With r²SCAN+U, we obtain for TlCu3O6 (Cmmm) an energy of formation of -0.59 eV/atom. Calculations on HgSb2 (P-3m1) with r²SCAN+rVV10 yield a ratio of the second-greatest to the greatest of the three principal plasma energies of 0.89, a share of sunlight that a flat surface absorbs of 28 %, a transmittance of daylight through a film 10 nm thick of 12 %, a plasmonic quality −ε1/ε2 at 532 nm of 0.95, a reflectance at 532 nm of 75 % and a contrast of the reflectance between polarisations at 532 nm of 3 points. Calculations on monoclinic potassium lead plutonium bromide (KPbPu2Br8) (No. 10) with r²SCAN+rVV10 yield a calculated band gap with spin-orbit coupling of 0.00 eV. With r²SCAN+U, we obtain for SrV2SbO8 (C2/m) a reflectance (450 nm) of 11 %, a reflectance (550 nm) of 15 %, a reflectance (633 nm) of 11 % and a reflectance (650 nm) of 10 %. With r²SCAN, we obtain for tetragonal intermetallic TiMoRh6 (No. 123) a quadrupole coupling size (Mo) of 0.288 MHz and a highest NQR line (Mo) of 0.087 MHz. Calculations on trigonal molybdenum selenide (Mo2Se) (No. 164) with HSE06 yield a calculated band gap of 0.00 eV. With r²SCAN+rVV10 with HSE06 band edges, we obtain for the point defect N_Te in tetragonal Ga2GeTe (No. 122) (in the growth that favours it most) a formation energy with Fermi level at valence band top (charge 0) of 2.58 eV and a formation energy with Fermi level at valence band top (charge -1) of 2.60 eV. With LDA, we obtain for a nanosheet of rhombohedral copper tin bromide (Cu2SnBr6) (No. 148) (4 layers) a surface electron affinity of 5.74 eV. Calculations on MgHg2Te3 (Imm2) with OFR2 yield an energy of formation of -0.40 eV/atom. Calculations on hexagonal intermetallic PrRhSn (No. 189) with r²SCAN (remark: without LO-TO splitting) yield a top optical phonon of 189 cm-1. Calculations on trigonal cesium silver lead fluoride (Cs3Ag2PbF9) (No. 164) with HSE06 yield a calculated band gap of 0.00 eV. With r²SCAN, we obtain for cubic intermetallic TaMnFeIr (No. 216) a magnetisation of 1.03 T and a spin polarisation at Fermi level of 67 %. With r²SCAN, we obtain for amorphous Si87Ca13 oxynitride with 62% N (remark: a learned potential made the glass) a static dielectric constant of 8.697. Calculations on Fe3RhAs8 (P2/m) with HSE06 yield a calculated band gap of 0.00 eV. With r²SCAN, we obtain for cubic barium lead plutonium oxide (Ba2PbPuO6) (No. 225) an energy above hull of 70 meV/atom, a cohesive energy of 5.33 eV/atom, a density of 8.33 g/cm³ and a formation energy with spin-orbit coupling of -2.619 eV/atom. Calculations on monoclinic SrCd(SeO3)2 (No. 14) with r²SCAN yield an energy of formation of -1.59 eV/atom.